| crystal | space group | case | functional | remark | result |
|---|---|---|---|---|---|
| Mg8B5N10I | Imma | I vacancy | r2SCAN with HSE06 band edges | - | (0/1+) charge transition level above the VBM 2.97 eV; (0/1+) charge transition level below the CBM 0.96 eV; (1-/0) charge transition level above the VBM 3.86 eV; (1-/0) charge transition level below the CBM 0.07 eV |
| Ba(ClO₃)₂·H₂O | C2/c | H vacancy | r2SCAN with HSE06 band edges | - | (0/1+) charge transition level above the VBM 1.36 eV; (0/1+) charge transition level below the CBM 5.74 eV; (1-/0) charge transition level above the VBM 3.01 eV; (1-/0) charge transition level below the CBM 4.09 eV |
| low cordierite Mg₂Al₄Si₅O₁₈ | - | Sm-for-Mg substitution | HSE06 hybrid DFT | 4f levels left out | (0/1+) charge transition level above the VBM 5.68 eV; (0/1+) charge transition level below the CBM 1.04 eV |
| BeSiAsP | Cc | Li on Be's site | r2SCAN with HSE06 band edges | - | (1-/0) charge transition level above the VBM 0.05 eV; (1-/0) charge transition level below the CBM 1.66 eV |
| glassy Al₂₀La₂₀O₆₀ | - | C interstitial, arithmetic mean over sites | HSE06 hybrid DFT | this method failed its lab check; a learned potential made the glass; often metastable | (0/1+) charge transition level above the VBM 3.66 eV; (0/1+) charge transition level below the CBM 1.61 eV |
| zircon-type scandium orthoarsenate | I4₁/amd | interstitial Sc | HSE06 hybrid DFT | - | (1+/3+) charge transition level above the VBM 3.21 eV; (1+/3+) charge transition level below the CBM 2.79 eV; (1-/1+) charge transition level above the VBM 4.40 eV; (1-/1+) charge transition level below the CBM 1.60 eV |
| ScInTe₃ | Cmc2₁ | Zr-for-Sc substitution | HSE06 hybrid DFT | - | (0/1+) charge transition level above the VBM 0.70 eV; (0/1+) charge transition level below the CBM 0.46 eV |
| ZnWN₂ | P6₃/mmc | Zn vacancy | HSE06 hybrid DFT | - | (1-/0) charge transition level above the VBM 0.01 eV; (1-/0) charge transition level below the CBM 0.95 eV; (2-/1-) charge transition level above the VBM 0.04 eV; (2-/1-) charge transition level below the CBM 0.92 eV |
| AlSiO₃ | P-31m | O vacancy | HSE06 hybrid DFT | - | (1+/2+) charge transition level above the VBM 1.91 eV; (1+/2+) charge transition level below the CBM 4.90 eV; (0/1+) charge transition level above the VBM 2.18 eV; (0/1+) charge transition level below the CBM 4.63 eV; (1-/0) charge transition level above the VBM 5.88 eV; (1-/0) charge transition level below the CBM 0.94 eV |
| glassy Ga₄₀O₆₀ | - | Ag interstitial, arithmetic mean over sites | r2SCAN meta-GGA | the same calculation in HSE06 failed its lab check; a learned potential made the glass; only 3 of 6 sites gave a value | (1-/1+) charge transition level above the VBM 2.80 eV |
| K₂CdO₂ | Pbcn | interstitial O | HSE06 hybrid DFT | further charges may be stable | (2-/0) charge transition level above the VBM 2.59 eV; (2-/0) charge transition level below the CBM 0.14 eV |
| Al₂Te₅ | C2/m | Te vacancy, Wyckoff position 4i (0.41, 0, 0.12) | r2SCAN+rVV10 with HSE06 band edges | further charges may be stable | (1-/0) charge transition level above the VBM 0.88 eV; (1-/0) charge transition level below the CBM 0.54 eV; (2-/1-) charge transition level above the VBM 0.99 eV; (2-/1-) charge transition level below the CBM 0.44 eV |
| Zr₃GeO₈ | I-42m | Al-for-Zr substitution, 4d site at (0, 0.5, 0.25) | HSE06 hybrid DFT | further charges may be stable | (2+/3+) charge transition level above the VBM 0.68 eV; (2+/3+) charge transition level below the CBM 5.04 eV; (1-/2+) charge transition level above the VBM 1.06 eV; (1-/2+) charge transition level below the CBM 4.66 eV |
| CsK₂Ho(PO₄)₂ | P-3m1 | Zr-for-Ho substitution | r2SCAN with HSE06 band edges | 4f levels left out | (0/1+) charge transition level above the VBM 5.10 eV; (0/1+) charge transition level below the CBM 1.70 eV; (1-/0) charge transition level above the VBM 6.28 eV |
| Li₃SmSb₂ | P-3m1 | interstitial Li | r2SCAN with HSE06 band edges | 4f levels left out | (0/1+) charge transition level above the VBM 0.07 eV; (0/1+) charge transition level below the CBM 0.00 eV |
| HfO2 | Pca21 | W on Hf's site | r2SCAN meta-GGA | some electrons of W_Hf(-4) may be the host's own; some electrons of W_Hf(-6) may be the host's own; W_Hf(-6) may not be converged; the host may rearrange around W_Hf(-6) | (6-/4-) charge transition level above the VBM 4.98 eV |